[DFT-HSE06] P2N7H12Br (space group P-1): theoretical band gap = 6.00 eV
[DFT-r2SCAN] ZrCoP (space group P21/m): reflectance (450 nm) = 50 %, reflectance (550 nm) = 51 %, reflectance (633 nm) = 54 %, reflectance (650 nm) = 54 %